Simulation summary

When monoclinic AgPb₅Cl₁₂ (space group No. 12) is calculated with r²SCAN+rVV10, the dNN(Ag–Cl) is 2.49 Å and the dNN(Pb–Cl) is 2.77 Å.

We ran r2SCAN meta-GGA on a neutral La vacancy (next to 6 Te) in La3Te2S (space group P-3m1) (24-atom cell) and found that its mean density of states in a window of roughly ±0.4 eV centred on EF is 0.513 states/eV per atom.

We ran BEEF-vdW on hexagonal YRuSi (space group No. 187) (remark: without LO-TO splitting) and found that its highest-frequency Γ mode without LO–TO splitting is 359 cm-1.

We ran r²SCAN with HSE06 band edges on a silicon vacancy in tetragonal La₄Si₂O₇Se₃ (space group No. 141) (remark: further charges may be stable) and found that its (2-/4-) level relative to the valence band maximum is 1.23 eV and its (2-/4-) level's depth below the conduction band minimum is 2.10 eV.

When rhombohedral Au₃Ag₂Sn (space group No. 155) is calculated with PET-OMat-S (machine-learned potential), the VRH shear modulus G is 18.89 GPa, the polycrystalline Young's modulus (Hill) is 53.18 GPa, the elastic modulus C11 is 113.9 GPa, the elastic modulus C12 is 86.44 GPa, the elastic modulus C13 is 82.94 GPa and the elastic modulus C33 is 130.8 GPa.

When B4 magnesium oxide is calculated with r2SCAN meta-GGA, the a-axis length is 3.284 Å, the lattice parameter c is 5.024 Å, the volumetric mass density is 2.852 g/cm³, the ⟨dNN⟩ is 1.968 Å and the O–neighbour distance averaged over the 4 closest atoms is 1.972 Å. In the lab, MgO (periclase, cubic, Fm-3m) shows a density of 3.6 g/cm³.

We ran r2SCAN meta-GGA on MgIr2Zn3Si2 (space group P3m1) and found that its CIELAB lightness is 72, its a* value is 0.00, its CIE 1976 b* coordinate is 2 and its CIELAB chroma is 2.

When rhombohedral Ag₂TiI₆O₁₈ (space group No. 148) is calculated with r²SCAN+SOC, the valence-band spin splitting is 0.00 meV, the VB spin-splitting coefficient α is 0.00 eV Å, the CB spin splitting is 0.00 meV and the CB spin-splitting coefficient α is 0.00 eV Å.

When orthorhombic HfGeTe₃ (space group No. 62) is calculated with r²SCAN+rVV10, the bulk modulus K is 22 GPa.

We ran GW (G₀W₀@HSE06) on BaPdO3 (space group P63mc) (+2.4% uniaxial strain along [11-20], other dimensions held) and found that its calculated energy band gap is 3.93 eV.

We ran r²SCAN+rVV10 on monoclinic Dy₃NTe₃ (space group No. 14) and found that its dNN(Dy–N) is 2.20 Å and its dNN(Dy–Te) is 3.00 Å.

When CaLa8Ir4 (space group C2/m) is calculated with r2SCAN meta-GGA, the elastic constant C11 is 53.2 GPa, the elastic constant C12 is 26.9 GPa, the elastic constant C13 is 20.3 GPa, the elastic constant C22 is 72.5 GPa, the elastic constant C23 is 29.6 GPa and the elastic constant C33 is 46.4 GPa.

We ran r²SCAN+rVV10 on AgSb5 (space group Cmmm) and found that its atomic volume is 27.3 Å³/atom.

When tetragonal CrMnCuAu (space group No. 119) is calculated with r2SCAN meta-GGA, the DOS(EF) is 0.42 per eV per atom.

When rhombohedral TbBiNi₂O₆ (space group No. 146) is calculated with r²SCAN+U, the dNN(Ni–O) is 2.03 Å, the dNN(Bi–O) is 2.11 Å and the dNN(Tb–O) is 2.22 Å.

We ran HSE06+SOC on orthorhombic Ba₄In₆O₁₃ (space group No. 45) and found that its intrinsic Seebeck coefficient at 900 K with DOS scattering is -764 uV/K.

We ran r²SCAN+rVV10 on monoclinic KCuHfTeSe₂ (space group No. 11) and found that its density of states at the Fermi level with spin-orbit coupling is 0.07 per eV per atom.

When orthorhombic ordered Sn₀.₁₂₅Ge₀.₆₂₅Si₀.₂₅ (space group No. 35) (biaxial ε∥ = +1.5%, (001) plane) is calculated with GFN1-xTB (tight binding), the minimum optical phonon frequency ω_min at the Γ point (imaginary modes negative) is 52.90 cm-1.

When tetragonal Sr₂PtAgN (space group No. 123) is calculated with HSE03, the minimum optical phonon frequency ω_min at the Γ point (imaginary modes negative) is 44.27 cm-1.

We ran r2SCAN meta-GGA on tetragonal Ca₂OTe (space group No. 129) (T/K = 300) and found that its κph ∥ a is 5.6 W/m-K, its κL along b is 5.6 W/m-K and its c-axis phonon thermal conductivity kph is 4.2 W/m-K.

When monoclinic Y₄Fe₄Al (space group No. 12) is calculated with r2SCAN meta-GGA, the G is 30.7 GPa, the Young's modulus (Y) is 80.1 GPa, the transverse contraction ratio is 0.30, the volumetric mass density is 5.33 g/cm³, the hydrostatic bulk modulus is 67.2 GPa and the universal anisotropic index is 0.67.

We ran r²SCAN with HSE06 band edges on a copper vacancy in monoclinic Cu₂ZnSiTe₂S₂ (space group No. 5) (at the defect's most favorable μ limit) and found that its formation energy (EF = Eg/2) is -0.04 eV.

We ran r²SCAN with HSE06 band edges on a barium vacancy in tetragonal BaSm₂PtO₅ (space group No. 127) (remark: further charges may be stable) and found that its E_ZPL (electron capture, initial charge -1) is 3.06 eV, its relaxation energy for electron capture in charge state -1 is 0.71 eV, its avg. phonon energy (e⁻ capture at q = -1) is 72 meV, its Huang–Rhys factor S (lower bound, electron capture, q = -1) is 9.8, its classical energy barrier to non-radiative electron capture by the defect in charge state -1 is 1.95 eV and its PL band maximum ħω_max for radiative capture of a CBM electron in charge state -1 is 2.35 eV.

We ran r2SCAN meta-GGA on trigonal Mn₂Co₃Si (space group No. 164) and found that its largest atom-resolved magnetic moment is 3.05 Bohr magnetons, its magnetization is 1.58 T, its magnitude of the spin polarisation P at the Fermi energy is 100 % and its energy gain of the FM state over the most stable alternative spin configuration is 75 meV per magnetic atom.